When Bi6Cu3IS10 (No. 62) is calculated with PBE, the unit-cell volume is 1974 Å³ and the number of atoms in the cell is 80.